DFT results

tetragonal Fe₂MnGa (#123)
functional: PBEsol
EPC constant λ for minority-spin electrons: 0.43
electron–phonon transport coupling constant λ_tr for minority-spin carriers: 0.45

orthorhombic Fe₃O₄ (triiron tetraoxide) (#63)
functional: G0W0@HSE06
minimum spin-conserving direct band gap (HSE06+G0W0): 1.51 eV
energy separation between spin-up and spin-down conduction band minima from one-shot GW on HSE06: 0.00 eV
G0W0 quasiparticle band gap with an HSE06 starting point: 1.33 eV
exchange splitting of the valence band maximum from G0W0 on top of HSE06: 0.00 eV

tetragonal BaMg₂Ag₄ (#139)
functional: r²SCAN
formation energy from the elements: -0.21 eV/atom

hexagonal BaReH₉ (barium rhenium hydride) (#194)
functional: r²SCAN
static relative permittivity: 10.5

SrCaMg2 (P4/mmm)
functional: r²SCAN
Ca–Mg nearest-neighbor distance: 3.43 Å
Sr–Mg nearest-neighbor distance: 3.65 Å

BaThBr6 (Pmma), holes
functional: r2SCAN + SOC
(PF/τ)_max (300 K): 5.0 ×10¹⁰ W/(m K² s)
(PF/τ)_max (600 K): 8.7 ×10¹⁰ W/(m K² s)
(PF/τ)_max (900 K): 11 ×10¹⁰ W/(m K² s)

sphene (calcium titanosilicate) (#15), holes in the valence band
functional: r2SCAN + SOC
thermopower S with 1e+18 carriers/cm³ at 900 K: 851 μV/K
thermopower S with 1e+19 carriers/cm³ at 900 K: 653 μV/K
thermopower S with 1e+20 carriers/cm³ at 900 K: 454 μV/K
thermopower S with 1e+21 carriers/cm³ at 900 K: 258 μV/K

hexagonal Yb₅CuSn₃ (#193)
functional: r²SCAN
g(E_F): 2.16 per eV per atom

orthorhombic La₂RuP (#38)
functional: r²SCAN
mean La Bader volume: 23.4 Å^3
mean Ru Bader volume: 25.1 Å^3
mean P Bader volume: 24.2 Å^3

orthorhombic LaCoC₂ (#38)
functional: r²SCAN
imaginary dielectric function ε_2 (interband only) at 0.5 eV: 3.7
imaginary dielectric function ε_2 (interband only) at 0.75 eV: 6.1
imaginary dielectric function ε_2 (interband only) at 1 eV: 19
imaginary dielectric function ε_2 (interband only) at 1.25 eV: 24
imaginary dielectric function ε_2 (interband only) at 1.5 eV: 19
imaginary dielectric function ε_2 (interband only) at 2 eV: 14

ZrGeSe3S (Cmc21)
functional: r2SCAN+rVV10
formation energy from the elements: -0.94 eV/atom

monoclinic Tl₂Ag₂NpS₄ (#12)
functional: r²SCAN
VB effective density of states at 300 K: 2.7e+19 cm^-3
splitting between the top valence band and the next same-spin band: 0.17 eV
absolute energy difference between the majority- and minority-spin VBMs: 0.26 eV

cubic HfRhIrZn (#216)
functional: r²SCAN
formation energy from the elements: -0.86 eV/atom

trigonal TlSnVI₆ (#149)
functional: r2SCAN+U+rVV10
formation energy from the elements: -0.57 eV/atom

Cu₂ZnSiTe₄(001) (I4̄2m)/Mg₂NF(001) (I4₁/amd) junction
functional: r2SCAN+rVV10 with HSE06 band edges
VBO (Cu₂ZnSiTe₄ − Mg₂NF): 1.33 eV
CBO (Cu₂ZnSiTe₄ − Mg₂NF): -1.46 eV

Ti2Co3Ni (R-3m)
functional: r²SCAN
ρλ along the worst axis: 11.8 ×10⁻¹⁶ Ω m²
spin polarization of the current: 28 %